HSE06 gives Si0.51Ta0.32Al0.17OxNy glass (N/(N+O) = 0.35) (remark: a learned potential made the glass) a calculated gap with tail states of 3.209 eV.
HSE06 gives Si0.51Ta0.28Sc0.21O2.035 glass (remark: a learned potential made the glass) a calculated gap with tail states of 5.139 eV.
r2SCAN gives Si0.67La0.14Sr0.14Sc0.05OxNy glass (N/(N+O) = 0.22) (remark: a learned potential made the glass) a calculated gap with tail states of 3.419 eV.
HSE06 gives Si0.91Mg0.09OxNy glass (N/(N+O) = 0.36) (remark: a learned potential made the glass) a calculated gap with tail states of 4.381 eV.
HSE06 predicts that Si0.86Ta0.14O2.07 glass (remark: a learned potential made the glass) has a calculated gap with tail states of 5.754 eV.
r2SCAN predicts that Si0.58Sr0.28Al0.08Ti0.06O1.68 glass (remark: a learned potential made the glass) has a calculated gap with tail states of 3.488 eV.
HSE06 gives amorphous Si60Sr40 oxynitride with 28% N (remark: a learned potential made the glass) a calculated gap with tail states of 4.244 eV.
HSE06 gives Si0.48Sr0.4Ta0.12OxNy glass (N/(N+O) = 0.14) (remark: a learned potential made the glass) a calculated gap with tail states of 4.388 eV.
HSE06 predicts that Si0.57Sc0.23Y0.2OxNy glass (N/(N+O) = 0.29) (remark: a learned potential made the glass) has a calculated gap with tail states of 4.533 eV.